Formula & Symmetry & Theory & Result \\
\hline
HfSi on Si(111), with segregated Sr & - & r²SCAN & areal energy density of the interface 1.11 J m-2 \\
K$_2$Li$_9$Nb$_{12}$O$_{24}$Rb & #162 & HSE & calculated energy band gap 2.35 eV \\
In$_3$Se$_4$Sn & #139 & r2SCAN+rVV10 & In 5s partial density of states at the Fermi level per eV per In atom 0.42; In 5p partial density of states at the Fermi level per eV per In atom 0.13; Sn 5s partial density of states at the Fermi level per eV per Sn atom 0.042; Sn 5p partial density of states at the Fermi level per eV per Sn atom 0.17; Se 4p partial density of states at the Fermi level per eV per Se atom 0.31 \\
AlNTi$_3$ & #127 & WC & DOS within ~0.4 eV of E$_F$ 0.845 states/eV per atom \\